Computed values

We ran BEEF-vdW on S1 Se2 Te1 Zn4 (I-42m, tetragonal) and found that its volume of the conventional unit cell (16 atoms) is 392.3 Å³ and its volume per atom is 24.52 Å³.
When Pb2BiNbO6 (C2/m) is calculated with GGA-PBEsol, the conventional cell volume (20 atoms) is 296.5 Å³.
When Al1 C1 N1 Zr3 (P-3m1, trigonal) is calculated with r²SCAN, the unit cell volume (12 atoms) is 185.5 Å³ and the volume per atom is 15.46 Å³.
We ran WC on L12-ordered AgAu3 and found that its volume of the unit cell (4 atoms) is 68.81 Å³.
We ran MACE-MPA-0 (machine-learned potential) on Cs2Tl3Cl5 (C2/m) and found that its unit-cell volume is 784.8 Å³ and its number of formula units Z is 2.
We ran HSE on TaSi (tantalum silicide) (I41md, tetragonal) and found that its unit-cell volume is 134.7 Å³ and its number of atoms in the cell is 8.
When TiNbMoAl5 intermetallic (P4/mmm, tetragonal) is calculated with PET-OMat-S (machine-learned potential), the conventional cell volume (8 atoms) is 128.4 Å³ and the volume per atom is 16.05 Å³.
When C2 Mo1 Si1 (P3m1, trigonal) is calculated with PET-MAD-S 1.6 (machine-learned potential), the unit-cell volume (Z = 2) is 91.91 Å³.
When Cs2Cu2SnS4 (cesium copper tin sulfide) (Ibam, orthorhombic) is calculated with r²SCAN, the cell volume is 932.4 Å³ and the number of formula units Z is 4.
When Hf1 Si8 Ta2 Ti4 V1 (Cmmm, orthorhombic) is calculated with GGA-PBEsol, the volume of the unit cell is 470.6 Å³ and the number of formula units Z is 2.
We ran PBE+D3(BJ) on Hf1 Mo1 S4 Se4 W2 (Pm, monoclinic) and found that its volume of the conventional unit cell (Z = 1) is 230.9 Å³.
When Br2 Cl2 Zr1 (P2/c, monoclinic) is calculated with r²SCAN+rVV10, the unit cell volume (10 atoms) is 297.5 Å³ and the volume per atom is 29.75 Å³.
When S3 Se1 Sn4 (C2/m, monoclinic) is calculated with GGA-PBE, the cell volume V is 410.9 Å³, the number of formula units Z is 2 and the volume per atom is 25.68 Å³.
We ran GGA-PBEsol on In2Sb (indium antimonide) (P63/mmc, hexagonal) and found that its volume of the unit cell (6 atoms) is 157.5 Å³.
When Hf1 La2 N2 Se2 (P-6m2, hexagonal) is calculated with GGA-PBE, the cell volume (7 atoms) is 150.9 Å³.
When CaI2 (calcium iodide) (Pnnm, orthorhombic) is calculated with LDA, the cell volume is 227.8 Å³ and the number of formula units Z is 2.